Simulation summary

[SevenNet-l3i5 (machine-learned potential)] CuIrRuTa in Pmmm, No. 47 (remark: doubtful: it relaxed to a cell whose proportions differ from the given one's by over 8%): volume of the conventional unit cell (Z = 1) = 58.75 Å³